Simulation summary

LiTb₂Ni₂ (110) surface (P4/mbm)
functional: RPBE
remark: on (110), next to Li, Ni and Tb
activation barrier Ea for N₂(ads) dissociation calculated with the RPBE functional: 0.66 eV
RPBE energy of N₂ fragments coadsorbed on neighboring sites: -1.77 eV